Calculated properties

| Compound | Symmetry | Case | Theory | Remark | Result |
|---|---|---|---|---|---|
| BaCuSbTe3 | P21/m | - | HSE06 | - | calculated smallest valence-to-conduction band separation at the same k-point 1.12 eV; calculated band gap including spin-orbit coupling 0.85 eV; calculated lowest direct bandgap including spin-orbit interaction 0.86 eV |
| P63mc AlN(11-20) on I4/mcm Ba3SiO5(110) | - | - | r²SCAN+rVV10 | - | work of separation W_sep 1.99 J/m²; shortest interfacial contact distance 1.80 Å; interface dipole Δ 2.45 eV |
| La3RuSbSiO2Br | P4/nmm | - | r²SCAN+rVV10 | - | G-modulus 35 GPa; elastic modulus (E) 90 GPa |
| BaLa2O4 | Pnma | - | r2SCAN | - | elastic stiffness constant C44 46.2 GPa; elastic stiffness constant C55 39.5 GPa; elastic stiffness constant C66 38.5 GPa |
| Nb2Se9 | P-1 | (10-1) surface, ending in Se over Se and Se, from the bulk band edges | HSE06 | - | surface IP 5.2 eV |
| CoTeO3 | Pnma | transition: Néel | r²SCAN fit to orders | - | mean-field T_N from exchange constants fitted to magnetic orderings 68 K; Curie-Weiss temperature from energy mapping -67 K; width of the magnon spectrum from mapping the energies of magnetic orders onto a spin model 12 meV; spin-wave velocity vsw from exchange constants fitted to different magnetic orders 4.9 km/s |
| Ba4La2Cu2O9 | P-4n2 | - | r²SCAN+U | - | minimum Cu–O interatomic distance 1.96 Å; minimum La–O interatomic distance 2.32 Å; minimum Ba–O interatomic distance 2.62 Å |
| P63/mmc SrAgP(0001) on P-3m1 SnS2(0001) | - | - | r²SCAN+rVV10 | - | work of separation W_sep 1.08 J/m²; shortest interfacial contact distance 2.85 Å; interface dipole Δ -3.04 eV |
| AuAg2SnBi | P3m1 | - | r2SCAN | - | spectral reflectance at 589 nm 80.45 %; n(589 nm) 1.661; optical constant k at λ = 589 nm 5.187; n(193 nm) 0.797; optical constant k at λ = 193 nm 1.674 |
| RbGa3 | I-4m2 | - | r²SCAN shifted to the HSE06 gap | - | n∞ 4.92; electronic contribution to the dielectric constant 24.3; n(589 nm) 4.74; long-wavelength birefringence 0.589; Δn at 589 nm 1.660; absorption threshold for vertical transitions at α = 1 μm⁻¹ 0.79 eV |
| Ga2PoSe2 | I41md | - | r²SCAN+rVV10 | - | formation enthalpy -0.5 eV per atom |
| CsBaHgF6 | Imma | - | r2SCAN | - | distance to the convex hull 29 meV/atom; atomization energy per atom 3.59 eV per atom; mass density 5.08 g cm⁻³; formation energy E_f calculated with spin–orbit coupling (SOC) -2.655 eV per atom |
| ScInGa2N4 | C2/m | using the ScInAl2N4 cell parameters | r2SCAN | - | calculated energy band gap 2.2 eV |
| Co2Ge | Pnma | at 300 K | r2SCAN | - | 50% quantile of the κL-weighted phonon frequency distribution for a 100 nm grain size 101 cm⁻¹; 90% quantile of the κL-weighted phonon frequency distribution for a 100 nm grain size 221 cm⁻¹ |
| Ba2ZnFeO6 | Fm-3m | - | HSE06 | - | calculated energy band gap 0.0 eV |
| Fm-3m PbS(111) on Pmn21 Cu2HgSiS4(010) | - | - | r²SCAN+rVV10 | - | work of separation W_sep 0.243 J/m²; shortest interfacial contact distance 3.22 Å; interface dipole Δ -0.250 eV |
| Ba2As2S5 | Pca21 | - | r²SCAN+rVV10 | - | electron effective mass along b 0.33 mₑ; electron effective mass me* along the a direction 0.51 mₑ; conduction-band effective mass along c 0.55 mₑ |
| NaTi5Te10 | P-1 | - | r²SCAN+rVV10 | - | mass density 5.49 g cm⁻³; energy relative to competing phases 15 meV/atom; atomization energy per atom 4.03 eV per atom; DOS at EF 0.53 per eV per atom |
| Ta2VPt3 | Pmma | - | r2SCAN | - | average Bader volume of Ta 13.2 Å3; average Bader volume of V 10.3 Å3; average Bader volume of Pt 19.0 Å3 |
| F-43m BAs(110) on Fddd SrN6(011) | - | - | r²SCAN+rVV10 with HSE06 band edges | - | valence band offset Ev(BAs) − Ev(SrN6) 3.56 eV; conduction band offset Ec(BAs) − Ec(SrN6) 0.40 eV |
| Hf2ZrMoN4 | Pmmm | - | PBEsol | without LO-TO splitting | highest Γ-point phonon frequency 547 cm⁻¹ |
| Sc2Cu3Ga | R-3m | - | r2SCAN | - | formation enthalpy -0.4 eV per atom |
| Rb2Ag4S3 | C2/m | sulfur-site vacancy, 4i, frac. coords. 0.03 0 0.77, growth conditions minimizing the defect's E_form | r²SCAN with HSE06 band edges | further charges may be stable | defect formation energy at mid-gap 1.57 eV |
| Bi3TiO7 (110) | C2221 | terminated by a half layer of O, with 2 O beneath | r2SCAN | - | workfunction 4.9 eV |